DFT results

With r²SCAN, we obtain for VTaCu6S8 (No. 115) an energy above the ground-state hull of 0.0 meV per atom, a cohesive energy (E_coh) of 4.45 eV per atom, a mass density of 4.50 g/cm³, a formation energy E_f calculated with spin–orbit coupling (SOC) of -0.719 eV per atom and an E_coh with spin-orbit coupling of 4.40 eV per atom. With r2SCAN+rVV10, we obtain for Tl2UGeTe4 (P2/m) an energy above the ground-state hull of 40 meV per atom, a cohesive energy (E_coh) of 3.61 eV per atom and a mass density of 7.65 g/cm³. With r²SCAN, we obtain for SrEuO2H2I2 (No. 8) an energy above the ground-state hull of 1 meV per atom, a cohesive energy (E_coh) of 4.12 eV per atom, a mass density of 4.65 g/cm³ and a formation energy E_f calculated with spin–orbit coupling (SOC) of -2.002 eV per atom. With r2SCAN+rVV10, we obtain for Zr4HgS8 (No. 166) an energy above the ground-state hull of 71 meV per atom, a cohesive energy (E_coh) of 5.38 eV per atom, a mass density of 3.67 g/cm³ and a formation energy E_f calculated with spin–orbit coupling (SOC) of -1.581 eV per atom. With r2SCAN+rVV10, we obtain for KSeH (No. 160) an energy above the ground-state hull of 0.0 meV per atom, a cohesive energy (E_coh) of 2.81 eV per atom and a mass density of 2.65 g/cm³. With r2SCAN+rVV10, we obtain for PuNa2Br2Cl4 (No. 12) an energy above the ground-state hull of 27 meV per atom, a cohesive energy (E_coh) of 3.54 eV per atom, a mass density of 3.82 g/cm³ and a formation energy E_f calculated with spin–orbit coupling (SOC) of -1.980 eV per atom. With r2SCAN+rVV10, we obtain for USrBr6 (No. 15) an energy above the ground-state hull of 38 meV per atom, a cohesive energy (E_coh) of 3.98 eV per atom, a mass density of 4.43 g/cm³ and a formation energy E_f calculated with spin–orbit coupling (SOC) of -1.876 eV per atom. With r2SCAN+U, we obtain for SrFe2S4O12 (No. 10) an energy above the ground-state hull of 158 meV per atom and a mass density of 3.30 g/cm³. Calculations on NaTmS2O8 (No. 11) with r²SCAN (remark: 4f levels left out) yield an energy above the ground-state hull of 0.0 meV per atom and a mass density of 4.28 g/cm³. Calculations on AgCuK4Sb2 (No. 12) with r2SCAN+rVV10 yield an energy above the ground-state hull of 16 meV per atom, a cohesive energy (E_coh) of 2.51 eV per atom, a mass density of 3.65 g/cm³ and a formation energy E_f calculated with spin–orbit coupling (SOC) of -0.434 eV per atom. With r²SCAN, we obtain for Ca6EuO(PO4)4 (R-3m) an energy above the ground-state hull of 5 meV per atom, a cohesive energy (E_coh) of 5.87 eV per atom and a mass density of 3.66 g/cm³. With r²SCAN, we obtain for ScAs3O9 (No. 9) an energy above the ground-state hull of 20 meV per atom, a cohesive energy (E_coh) of 4.71 eV per atom and a mass density of 3.58 g/cm³.